DFT results

Formula, Space group, Case, Functional, Remark, Result
"Fm-3m Pt(100) on P-3m1 Ag2BaS2(10-11), fit 2", -, -, r²SCAN+rVV10, -, shortest distance across 2.28 Å; interface dipole 2.56 eV
VFe4Ni3, Immm, -, r²SCAN with spin–orbit coupling, -, "orbital moments (spins along b, V) -0.018 μB; orbital moments (spins along a, V) -0.011 μB"
LaMnOTe2, "C2/m, No. 12", T/K = 300, r2SCAN meta-GGA, -, cubic forces at classical thermal displacements percent of harmonic 19; four phonon percent of heat carrying phonons scattering 12; tunnelling percent of conductivity 7
CuAg4Ga4, I4/mmm, -, r2SCAN meta-GGA, -, width of hyperbolic range 0.00 eV; mean interband ε2 from 800 to 2500 nm 56
Rb2AuH5, I4mm, "+3.6% biaxial strain in the (001) plane, other dimensions held", DFT (PBEsol), -, theoretical smallest direct gap 1.700 eV
CsTl2InCl6, "R-3, No. 148", -, r²SCAN with spin–orbit coupling, -, valence spin splitting 0.00 meV; valence spin splitting coefficient α 0.00 eV Å; conduction spin splitting 0.00 meV; conduction spin splitting coefficient α 0.00 eV Å
CaTa2O6, Pmn21, -, r²SCANh, -, "electronic permittivity 4.57; lowest optical vibration at Γ 63 cm⁻¹; highest vibration at Γ, with the longitudinal shift 961 cm⁻¹"
LaRh2Zn2B, "P4/mmm, No. 123", -, r2SCAN meta-GGA, -, interband ε2 (3 eV) 12; interband ε2 (5 eV) 7.5
ZnNi4O5, "C2/m, No. 12", -, r²SCAN+U, -, volume 9.3 Å³/atom
Rb3Dy2TmO6, C2/m, -, HSE06 hybrid DFT, 4f levels left out, theoretical band gap 5.10 eV
RbCaTiF6, Imma, -, r²SCAN+U, -, energy above hull 55 meV/atom; density 3.31 g/cm³
Y2Zn2Ga, "C2/m, No. 12", -, r2SCAN meta-GGA, -, interband ε2 (0.5 eV) 75; interband ε2 (0.75 eV) 50; interband ε2 (1 eV) 42; interband ε2 (1.25 eV) 29; interband ε2 (1.5 eV) 20; interband ε2 (2 eV) 14
Ca2Ag3Zn4In, "P-4m2, No. 115", -, r2SCAN meta-GGA, -, elastic constant (C11) 62.8 GPa; elastic constant (C12) 61.2 GPa; elastic constant (C13) 58.6 GPa; elastic constant (C33) 88.2 GPa; elastic constant (C44) 16.6 GPa; elastic constant (C66) 22.3 GPa
AlGaSbBi, "I212121, No. 24", -, DFT (PBEsol), -, bulk modulus 47 GPa
KC3O4N3, "C2/m, No. 12", "chlorine atom occupying an oxygen lattice site, Wyckoff 8j, x = 0.19, y = 0.25, z = 0.69", HSE06 hybrid DFT, -, transition level above valence band (+1/0) 0.54 eV; transition level below conduction band (+1/0) 1.07 eV
NaCuS, "F-43m, No. 216", -, DFT (PBEsol), -, lowest optical phonon at the zone centre (negative if imaginary) 72.29 cm⁻¹